Simulation summary

Crystal; Symmetry; Functional; Result
YAgSSe; P2₁; MS0; "volume of the unit cell 186.6 Å³; number of formula units Z 2; volume per atom 23.33 Å³"
K₂CoMnS₄; P2/c; r2SCAN; "volume of the unit cell (16 atoms) 391.5 Å³; volume per atom 24.47 Å³"
Ti₅B₂C₄; R3̄m; PBE; "volume of the unit cell (hexagonal axes) 338.6 Å³; number of atoms in the cell 33; volume per atom 10.26 Å³"
MgNi5P2; Immm; r2SCAN; "volume of the unit cell 193.1 Å³; number of atoms in the cell 16"